Simulation summary

Compound  Symmetry  System  Functional  Result
Bi2O2S  Pnnm, orthorhombic  -  r²SCAN  bulk modulus B 57 GPa
Ta3MnRu4  P4/mmm  -  r²SCAN  ρ 13.61 g/cc; energy above the lowest-energy combination of other phases -16 meV/atom; cohesive energy 6.98 eV/atom
CoAl2O4 (100)/Sr3Ti2O7 (001) heterointerface  -  -  r²SCAN+rVV10 with HSE06 band edges  valence band lineup (CoAl2O4 measured from Sr3Ti2O7) 0.110 eV; conduction band lineup (CoAl2O4 measured from Sr3Ti2O7) 1.75 eV
AlICl6  P21, monoclinic  substitutional O on the Cl site, Wyckoff position 2a at (0.19, 0.81, 0.95), chemical potentials set by the host's decomposition phases  r²SCAN+rVV10 with HSE06 band edges  defect formation energy ΔH_D,q (q = +1, E_F = E_V) 0.92 eV; defect formation energy ΔH_D,q (q = 0, E_F = E_V) 1.10 eV; defect formation energy ΔH_D,q (q = -1, E_F = E_V) 3.24 eV